Crystal & Symmetry & Functional & Result \\
\hline
Cs4P3Cl3 & Cm & LDA & cell volume 691.6 Å³; number of atoms in the cell 20; volume per atom 34.58 Å³ \\
TiV5GaAl & Cmmm & r²SCAN & volume of the conventional unit cell 463.7 Å³; number of formula units Z 4; volume per atom 14.49 Å³ \\